First-principles data

monoclinic Cu3Pd4Ge2 in #12 by r²SCAN → Cu–Ge nearest-neighbor distance 2.49 angstrom, Pd–Ge nearest-neighbor distance 2.55 angstrom, Pd–Cu nearest-neighbor distance 2.58 angstrom
orthorhombic Zn3Au5 in #71 by r²SCAN → Au–Zn nearest-neighbor distance 2.68 angstrom
hexagonal Sr3AsP2 in #189 by r2SCAN+rVV10 → shortest P–P distance 2.33 angstrom, shortest As–As distance 2.47 angstrom, Sr–P nearest-neighbor distance 3.03 angstrom, Sr–As nearest-neighbor distance 3.12 angstrom
monoclinic Hf2PuNa2Se6 in #12 by r2SCAN+rVV10 → Hf–Se nearest-neighbor distance 2.69 angstrom, Pu–Se nearest-neighbor distance 2.90 angstrom, Na–Se nearest-neighbor distance 2.91 angstrom
tetragonal Pd9Mg2Sc in #123 by r²SCAN → Mg–Pd nearest-neighbor distance 2.77 angstrom, shortest Pd–Pd distance 2.78 angstrom, Sc–Pd nearest-neighbor distance 2.79 angstrom
triclinic C15H15BrN2O3 in #2 by r2SCAN+rVV10 → C–H nearest-neighbor distance 1.08 angstrom, C–O nearest-neighbor distance 1.22 angstrom, shortest C–C distance 1.35 angstrom, C–N nearest-neighbor distance 1.36 angstrom, C–Br nearest-neighbor distance 1.90 angstrom
ZrNi2Zn in Fm-3m by r²SCAN → Ni–Zn nearest-neighbor distance 2.62 angstrom, Zr–Ni nearest-neighbor distance 2.62 angstrom
orthorhombic In3Ir in #62 by r²SCAN → Ir–In nearest-neighbor distance 2.76 angstrom
orthorhombic RhTi3 in #63 by r²SCAN → shortest Ti–Ti distance 2.66 angstrom, Ti–Rh nearest-neighbor distance 2.70 angstrom
AgPb2PuO6 in R3 by r2SCAN+U → Pu–O nearest-neighbor distance 2.02 angstrom, Ag–O nearest-neighbor distance 2.33 angstrom, Pb–O nearest-neighbor distance 2.52 angstrom
Pd2PtGe2 in Cmc21 by r²SCAN → Pd–Ge nearest-neighbor distance 2.52 angstrom, Pt–Ge nearest-neighbor distance 2.52 angstrom
tetragonal CsNaS2H2 in #87 by r²SCAN → H–S nearest-neighbor distance 1.35 angstrom, Na–S nearest-neighbor distance 2.77 angstrom, Cs–S nearest-neighbor distance 3.72 angstrom
MgTi2MnRh2Al2 in P-4m2 by r²SCAN → Ti–Mn nearest-neighbor distance 2.65 angstrom, Ti–Rh nearest-neighbor distance 2.65 angstrom, Mn–Al nearest-neighbor distance 2.66 angstrom, Rh–Al nearest-neighbor distance 2.66 angstrom, Mg–Al nearest-neighbor distance 2.70 angstrom
cubic MoVTi2 in #216 by r²SCAN → Ti–Mo nearest-neighbor distance 2.74 angstrom, Ti–V nearest-neighbor distance 2.74 angstrom
monoclinic Ru2AlSr6O12 in #12 by r²SCAN → Al–O nearest-neighbor distance 1.91 angstrom, Ru–O nearest-neighbor distance 1.94 angstrom, Sr–O nearest-neighbor distance 2.47 angstrom
NpSnCl6 in R-3 by r2SCAN+U → Np–Cl nearest-neighbor distance 2.62 angstrom, Sn–Cl nearest-neighbor distance 2.84 angstrom
tetragonal Ga2MgS4 in #82 by r²SCAN → Ga–S nearest-neighbor distance 2.28 angstrom, Mg–S nearest-neighbor distance 2.46 angstrom
tetragonal AuYSb2 in #129 by r²SCAN → Au–Sb nearest-neighbor distance 2.87 angstrom, shortest Sb–Sb distance 3.08 angstrom, Y–Sb nearest-neighbor distance 3.17 angstrom
orthorhombic InCl in #63 by r2SCAN+rVV10 → In–Cl nearest-neighbor distance 2.81 angstrom
filled skutterudite Os4CeSb12 by r²SCAN → Os–Sb nearest-neighbor distance 2.63 angstrom, Ce–Sb nearest-neighbor distance 3.50 angstrom
monoclinic Dy2CeRb3S6 in #12 by r2SCAN+rVV10 → Dy–S nearest-neighbor distance 2.77 angstrom, Ce–S nearest-neighbor distance 2.86 angstrom, Rb–S nearest-neighbor distance 3.27 angstrom
tetragonal BiAu7Sr2 in #115 by r²SCAN → shortest Au–Au distance 2.64 angstrom, Au–Bi nearest-neighbor distance 2.93 angstrom, Sr–Au nearest-neighbor distance 3.28 angstrom
rhombohedral CoAgF3 in #167 by r2SCAN+U → Co–F nearest-neighbor distance 2.04 angstrom, Ag–F nearest-neighbor distance 2.38 angstrom
orthorhombic NbTiB4 in #71 by r²SCAN → shortest B–B distance 1.77 angstrom, Nb–B nearest-neighbor distance 2.40 angstrom, Ti–B nearest-neighbor distance 2.40 angstrom